Simulation summary

crystal  symmetry  experimental value  theory  remark  result
Sc3IrGa3Ge2  P-62m, #189  -  DFT-r2SCAN  -  energy above hull 0.0 meV/atom; cohesive energy 4.79 eV/atom; states at Fermi level 0.24 per eV per atom; unenhanced Sommerfeld coefficient 5.22 mJ/(mol K²); density 7.25 g/cm³; formation energy with spin-orbit coupling -0.849 eV/atom
Ba4PtAu  C2/c  -  r2SCAN+rVV10  -  energy above hull 33 meV/atom; cohesive energy 3.71 eV/atom; states at Fermi level 0.74 per eV per atom; unenhanced Sommerfeld coefficient 10.50 mJ/(mol K²); density 5.69 g/cm³; formation energy with spin-orbit coupling -0.547 eV/atom
Sc7BiP5  Cmcm, #63  -  DFT-r2SCAN  -  energy above hull 0.0 meV/atom; cohesive energy 5.13 eV/atom; states at Fermi level 0.30 per eV per atom; unenhanced Sommerfeld coefficient 9.2 mJ/(mol K²); density 4.23 g/cm³; formation energy with spin-orbit coupling -1.478 eV/atom
CaTb5Al3  P63/mcm, #193  -  DFT-r2SCAN  -  energy above hull 19 meV/atom; states at Fermi level 0.82 per eV per atom; unenhanced Sommerfeld coefficient 17.37 mJ/(mol K²); density 6.34 g/cm³
Sr2Zn3Ge  Fmmm, #69  -  DFT-r2SCAN  -  energy above hull 42 meV/atom; cohesive energy 2.39 eV/atom; states at Fermi level 0.44 per eV per atom; unenhanced Sommerfeld coefficient 6.18 mJ/(mol K²); density 4.98 g/cm³
Ti3Rh4In  Pmma, #51  -  DFT-r2SCAN  -  energy above hull 34 meV/atom; cohesive energy 5.54 eV/atom; states at Fermi level 0.82 per eV per atom; unenhanced Sommerfeld coefficient 15.44 mJ/(mol K²); density 9.16 g/cm³
CaCl3F12  R3c, #161  -  DFT-r2SCAN  -  energy above hull 79 meV/atom; cohesive energy 2.29 eV/atom; states at Fermi level 0.75 per eV per atom; unenhanced Sommerfeld coefficient 28.5 mJ/(mol K²); density 2.26 g/cm³
Ti4RuAg  P4/mmm, #123  -  DFT-r2SCAN  -  energy above hull 15 meV/atom; cohesive energy 4.94 eV/atom; states at Fermi level 0.47 per eV per atom; unenhanced Sommerfeld coefficient 6.66 mJ/(mol K²); density 6.84 g/cm³
Fe2Ir  C2/m, #12  -  DFT-r2SCAN  -  energy above hull 81 meV/atom; cohesive energy 5.58 eV/atom; states at Fermi level 0.70 per eV per atom; unenhanced Sommerfeld coefficient 4.92 mJ/(mol K²); density 13.07 g/cm³; formation energy with spin-orbit coupling -0.098 eV/atom
2H Cu3Al martensite  -  -  DFT-r2SCAN  -  energy above hull 0.0 meV/atom; cohesive energy 4.02 eV/atom; states at Fermi level 0.32 per eV per atom; unenhanced Sommerfeld coefficient 3.00 mJ/(mol K²); density 7.50 g/cm³
NbSnSb  Fmmm, #69  -  DFT-r2SCAN  -  energy above hull 36 meV/atom; cohesive energy 4.28 eV/atom; states at Fermi level 0.31 per eV per atom; unenhanced Sommerfeld coefficient 2.19 mJ/(mol K²); density 8.34 g/cm³; formation energy with spin-orbit coupling -0.198 eV/atom
Pd8Pt2Cu  C2/m  -  DFT-r2SCAN  -  energy above hull 16 meV/atom; cohesive energy 4.40 eV/atom; states at Fermi level 1.40 per eV per atom; unenhanced Sommerfeld coefficient 36.2 mJ/(mol K²); density 13.4 g/cm³; formation energy with spin-orbit coupling -0.037 eV/atom
Y6RhTe2  P-62m  -  r2SCAN+rVV10  -  energy above hull 16 meV/atom; cohesive energy 5.03 eV/atom; states at Fermi level 0.78 per eV per atom; unenhanced Sommerfeld coefficient 16.56 mJ/(mol K²); density 6.17 g/cm³; formation energy with spin-orbit coupling -0.924 eV/atom
HfPdAg  P4/nmm  -  DFT-r2SCAN  -  energy above hull 0.0 meV/atom; cohesive energy 4.93 eV/atom; states at Fermi level 0.30 per eV per atom; unenhanced Sommerfeld coefficient 2.13 mJ/(mol K²); density 12.31 g/cm³; formation energy with spin-orbit coupling -0.490 eV/atom
MnAl5  P-62m, #189  -  DFT-r2SCAN  -  energy above hull 62 meV/atom; cohesive energy 3.62 eV/atom; states at Fermi level 0.41 per eV per atom; unenhanced Sommerfeld coefficient 5.76 mJ/(mol K²); density 3.53 g/cm³
Y2Ir3CuGe4  P-4m2, #115  -  DFT-r2SCAN  -  energy above hull 53 meV/atom; cohesive energy 5.62 eV/atom; states at Fermi level 0.42 per eV per atom; unenhanced Sommerfeld coefficient 9.9 mJ/(mol K²); density 10.41 g/cm³; formation energy with spin-orbit coupling -0.711 eV/atom
Ti6VGa5  P2/m, #10  -  DFT-r2SCAN  -  energy above hull 48 meV/atom; cohesive energy 4.37 eV/atom; states at Fermi level 0.52 per eV per atom; unenhanced Sommerfeld coefficient 14.6 mJ/(mol K²); density 6.08 g/cm³
La4Pd12P  I4mm  -  DFT-r2SCAN  -  energy above hull 0.0 meV/atom; cohesive energy 4.89 eV/atom; states at Fermi level 0.22 per eV per atom; unenhanced Sommerfeld coefficient 8.8 mJ/(mol K²); density 9.85 g/cm³
Mg2IrGa3  P63/mmc, #194  -  DFT-r2SCAN  -  energy above hull 13 meV/atom; cohesive energy 3.59 eV/atom; states at Fermi level 0.34 per eV per atom; unenhanced Sommerfeld coefficient 4.74 mJ/(mol K²); density 7.62 g/cm³; formation energy with spin-orbit coupling -0.408 eV/atom
SrMgZnSi2  I-4m2, #119  -  DFT-r2SCAN  -  energy above hull 25 meV/atom; cohesive energy 3.22 eV/atom; states at Fermi level 0.18 per eV per atom; unenhanced Sommerfeld coefficient 2.10 mJ/(mol K²); density 3.75 g/cm³
BaBi4O6Cl2  I4/mmm, #139  -  r2SCAN+rVV10  -  energy above hull 132 meV/atom; cohesive energy 4.10 eV/atom; states at Fermi level 0.08 per eV per atom; unenhanced Sommerfeld coefficient 2.3 mJ/(mol K²); density 7.80 g/cm³; formation energy with spin-orbit coupling -1.500 eV/atom
CaY2ScSe4  P2/m, #10  -  DFT-r2SCAN  -  energy above hull 41 meV/atom; cohesive energy 5.06 eV/atom; states at Fermi level 0.49 per eV per atom; unenhanced Sommerfeld coefficient 9.12 mJ/(mol K²); density 5.14 g/cm³
Rh4Pb5  Fmmm  -  DFT-r2SCAN  -  energy above hull 10 meV/atom; cohesive energy 4.12 eV/atom; states at Fermi level 0.38 per eV per atom; unenhanced Sommerfeld coefficient 8.01 mJ/(mol K²); density 12.6 g/cm³; formation energy with spin-orbit coupling -0.104 eV/atom
V12MnSi3  Pmmm, #47  -  DFT-r2SCAN  -  energy above hull 7 meV/atom; cohesive energy 4.98 eV/atom; states at Fermi level 0.86 per eV per atom; unenhanced Sommerfeld coefficient 32.3 mJ/(mol K²); density 6.10 g/cm³
PrRu4Sb12  Im-3, #204  Sommerfeld coefficient 59 mJ/(mol K²) (filled skutterudite, specific heat)  DFT-r2SCAN  4f levels left out  energy above hull 0.0 meV/atom; states at Fermi level 0.49 per eV per atom; unenhanced Sommerfeld coefficient 19.7 mJ/(mol K²); density 8.19 g/cm³; formation energy with spin-orbit coupling -0.378 eV/atom
IrPtZn2  P4/mmm, #123  -  DFT-r2SCAN  -  energy above hull 21 meV/atom; cohesive energy 4.35 eV/atom; states at Fermi level 0.28 per eV per atom; unenhanced Sommerfeld coefficient 2.64 mJ/(mol K²); density 15.61 g/cm³; formation energy with spin-orbit coupling -0.387 eV/atom
Pd6CuGa5  P2/m  -  DFT-r2SCAN  -  energy above hull 68 meV/atom; cohesive energy 4.09 eV/atom; states at Fermi level 0.35 per eV per atom; unenhanced Sommerfeld coefficient 10.0 mJ/(mol K²); density 10.21 g/cm³
V6RhCu  Pm-3, #200  -  DFT-r2SCAN  -  energy above hull 34 meV/atom; cohesive energy 4.84 eV/atom; states at Fermi level 0.87 per eV per atom; unenhanced Sommerfeld coefficient 16.40 mJ/(mol K²); density 7.50 g/cm³
Li4Yb3Ge2N6  C2/m, #12  -  DFT-r2SCAN  -  energy above hull 195 meV/atom; cohesive energy 4.02 eV/atom; states at Fermi level 0.10 per eV per atom; unenhanced Sommerfeld coefficient 3.5 mJ/(mol K²); density 7.28 g/cm³; formation energy with spin-orbit coupling -0.750 eV/atom
ZrVB4  Pbam, #55  -  DFT-r2SCAN  -  energy above hull 82 meV/atom; cohesive energy 6.69 eV/atom; states at Fermi level 0.21 per eV per atom; unenhanced Sommerfeld coefficient 2.94 mJ/(mol K²); density 5.53 g/cm³
Nb2NiB3  Fmmm, #69  -  DFT-r2SCAN  -  energy above hull 59 meV/atom; cohesive energy 6.69 eV/atom; states at Fermi level 0.18 per eV per atom; unenhanced Sommerfeld coefficient 2.52 mJ/(mol K²); density 7.42 g/cm³
MnPt7Ge2Bi2  I4/mmm, #139  -  DFT-r2SCAN  -  energy above hull 50 meV/atom; cohesive energy 4.99 eV/atom; states at Fermi level 0.49 per eV per atom; unenhanced Sommerfeld coefficient 13.9 mJ/(mol K²); density 14.07 g/cm³; formation energy with spin-orbit coupling -0.333 eV/atom